[r2SCAN] RuNb₅ [Cmmm, no. 65]: volume of the conventional unit cell (Z = 2) = 205.5 Å³
[LDA] sodium metastannate [C2/c, no. 15]: unit cell volume (Z = 4) = 342.5 Å³, volume per atom = 14.27 Å³
[rVV10] Ge₃O₄ [P2₁/c, no. 14]: conventional cell volume = 191.8 Å³, number of formula units Z = 2
[PBEsol] Nb₃SnPb₂O₉ [P-3m1, no. 164]: unit-cell volume = 196.9 Å³, number of formula units Z = 1
[r2SCAN] Nb₄TiSr₃O₁₅ [P4bm, no. 100]: unit-cell volume (46 atoms) = 607.7 Å³
[r²SCAN+rVV10] Sn(CH₃)₂(SCN)₂ [Pmmn, no. 59]: volume of the unit cell (Z = 2) = 404.1 Å³, volume per atom = 13.47 Å³
[LDA] Sn₂Sb₂Te₅ [P-3m1, no. 164]: unit cell volume = 274.8 Å³, number of atoms in the cell = 9
[PBEsol] Co₄Nb₈C₉ [C2/m, no. 12]: volume of the unit cell = 462.8 Å³, number of atoms in the cell = 42, volume per atom = 11.02 Å³
[r2SCAN] Th3Ga2S2 [Immm]: cell volume V = 355.9 Å³, number of atoms in the cell = 14
[HSE06] FeB-type thorium monosilicide: unit cell volume (Z = 4) = 193.2 Å³
[MACE-MPA-0 (machine-learned potential)] Al₉Pt₂Ca [P6/mmm, no. 191]: unit cell volume = 225.8 Å³, number of atoms in the cell = 12
[r2SCAN] Cu₃Zr₄ [R-3m, no. 166]: volume of the conventional unit cell (hexagonal axes) = 382.4 Å³, number of formula units Z = 3
[r2SCAN] PtBa₃Ge₃ [C2/m, no. 12]: volume of the unit cell (28 atoms) = 829.4 Å³
[r²SCAN+rVV10] SnP₂S₆ [R3, no. 146]: volume of the unit cell (hexagonal axes, Z = 3) = 609.9 Å³
[r2SCAN] PtAgIr6 [P4/mmm]: unit-cell volume (8 atoms) = 117.2 Å³
[HSE12s] AlCu₃ [R-3m, no. 166]: conventional cell volume (hexagonal axes) = 155.9 Å³, number of formula units Z = 3, volume per atom = 12.99 Å³
[r2SCAN] NaGeI₃ [Pm-3m, no. 221]: unit cell volume = 199.3 Å³, number of formula units Z = 1, volume per atom = 39.87 Å³
[SevenNet-l3i5 (machine-learned potential)] VLiNaKTe₄ [I-4, no. 82]: cell volume = 528.3 Å³, number of formula units Z = 2
[r2SCAN] NiW₃ [P4/mmm, no. 123]: conventional cell volume = 1164 Å³, number of atoms in the cell = 80
[PBEsol] Zn₂Au₄HfMg [P4/mmm, no. 123]: cell volume V = 134.3 Å³, number of formula units Z = 1
[LDA] GaCu₄Y [Cmmm, no. 65]: conventional cell volume (12 atoms) = 171.1 Å³
[PBEsol] ZnWO₄·H₂O [P-1, no. 2]: conventional cell volume (Z = 2) = 209.9 Å³
[r²SCAN+rVV10] ZnBe2S3 [Cc]: cell volume V = 380.6 Å³, number of atoms in the cell = 24
[r2SCAN] Ti₄Sr₄O₁₁ [Amm2, no. 38]: conventional cell volume = 481.8 Å³, number of atoms in the cell = 38